Crystal	Space group	Method	Result
WBTe3	P-3m1	r2SCAN+D4	unit cell volume (10 atoms) 239.6 Å³; volume per atom 23.96 Å³
MgZnO2	R3m	DFT-PBE	unit-cell volume (hexagonal axes) 147.2 Å³; number of formula units Z 3; volume per atom 12.27 Å³